Calculated properties

r²SCAN+D3(BJ)-ATM gives Ta2O5 (space group Cmmm) a conventional cell volume (14 atoms) of 192.4 Å³. PET-MAD-S 1.6 (machine-learned potential) gives Y2Sc3N5 (space group C2/m) a conventional cell volume (Z = 2) of 254.2 Å³. optB88-vdW gives CuGa₂Zr (space group P4/nmm) a conventional cell volume of 134.8 Å³ and a number of formula units Z of 2. PET-OMat-S (machine-learned potential) gives V3Cu2 (space group I4/mmm) a conventional cell volume (Z = 2) of 128.9 Å³ and a volume per atom of 12.89 Å³. PBE predicts that NiPt2 (space group Fm-3m) has a conventional cell volume of 190.7 Å³ and a number of atoms in the cell of 12. r2SCAN gives AlLi₂Pd₆Pt₃ (space group C2/m) a conventional cell volume (24 atoms) of 345.0 Å³. r2SCAN predicts that HfN₂Sn (space group R3m) has a conventional cell volume (hexagonal axes) of 193.3 Å³ and a number of formula units Z of 3. r²SCAN+D3 predicts that CsBi4Te6 (space group C2/m) has a conventional cell volume (Z = 8) of 3268 Å³. LDA predicts that bcc Ag has a conventional cell volume (2 atoms) of 32.31 Å³. PET-OMat-S (machine-learned potential) predicts that HfN₄Ti₂Zr (space group Cmmm) has a conventional cell volume of 174.5 Å³, a number of formula units Z of 2 and a volume per atom of 10.90 Å³. PET-OMat-S (machine-learned potential) predicts that ordered Sn₀.₅Ge₀.₅O₂ (space group Pmn2₁) has a conventional cell volume (12 atoms) of 134.0 Å³. r²SCAN+U predicts that BHKO₉P₂V (space group P-1) has a conventional cell volume (Z = 2) of 344.1 Å³. LDA gives TlHF2 (space group R-3m) a conventional cell volume (hexagonal axes, 12 atoms) of 210.4 Å³ and a volume per atom of 17.53 Å³. r2SCAN predicts that Sc₂Te₃ (space group Fddd) has a conventional cell volume of 2429 Å³, a number of formula units Z of 16 and a volume per atom of 30.36 Å³. PET-MAD-S 1.6 (machine-learned potential) predicts that CN₅Ta₆ (space group P2/m) has a conventional cell volume of 129.8 Å³ and a number of formula units Z of 1. GFN1-xTB (tight binding) predicts that Al₆AsP₄Sb (space group P3m1) has a conventional cell volume of 263.4 Å³, a number of formula units Z of 1 and a volume per atom of 21.95 Å³. MACE-MPA-0 (machine-learned potential) gives tetragonal Fe2As (space group P4/nmm) a conventional cell volume (6 atoms) of 77.86 Å³. SevenNet-l3i5+D3(BJ) (machine-learned potential) predicts that GeO₈Si₂Sn (space group P2/m) has a conventional cell volume (12 atoms) of 111.4 Å³. PBE predicts that Pb2SnTiO6 (space group Pmm2) has a conventional cell volume of 138.1 Å³ and a number of atoms in the cell of 10. PBEsol gives Cu₆NiPt₃Sc₆ (space group P-6) a conventional cell volume (16 atoms) of 261.8 Å³. PET-MAD-S 1.6 (machine-learned potential) gives CdBiP (space group C2) a conventional cell volume (12 atoms) of 339.3 Å³ and a volume per atom of 28.27 Å³. PET-OMat-S (machine-learned potential) predicts that Cd₄Ni₃ (space group C2/m) has a conventional cell volume (Z = 2) of 247.4 Å³ and a volume per atom of 17.67 Å³. r2SCAN gives As₃Ga₂In (space group C222) a conventional cell volume of 589.8 Å³ and a number of atoms in the cell of 24. r2SCAN gives CoRh3 (space group P63/mmc) a conventional cell volume of 105.8 Å³, a number of formula units Z of 2 and a volume per atom of 13.23 Å³. r2SCAN gives AgCaP (space group P6₃/mmc) a conventional cell volume of 125.0 Å³, a number of atoms in the cell of 6 and a volume per atom of 20.83 Å³. r²SCAN+rVV10 gives CaCuSi₂ (space group P6₃/mmc) a conventional cell volume (Z = 2) of 145.1 Å³. r2SCAN gives AlCaH₅ (space group P2₁/c) a conventional cell volume of 555.0 Å³ and a number of atoms in the cell of 56. PBEsol gives KSnP (space group P3m1) a conventional cell volume of 86.74 Å³ and a number of formula units Z of 1. PBEsol predicts that delafossite AlCuO₂ (space group R-3m) has a conventional cell volume (hexagonal axes, Z = 3) of 119.1 Å³. r2SCAN gives HgPbPd₂ (space group Fm-3m) a conventional cell volume of 301.0 Å³, a number of formula units Z of 4 and a volume per atom of 18.81 Å³. MACE-MPA-0 (machine-learned potential) predicts that Au₂CoCuIn (space group P3m1) has a conventional cell volume of 90.68 Å³ and a number of formula units Z of 1. r2SCAN predicts that Ni15Al4Sb (space group P4/mmm) has a conventional cell volume (Z = 1) of 225.6 Å³.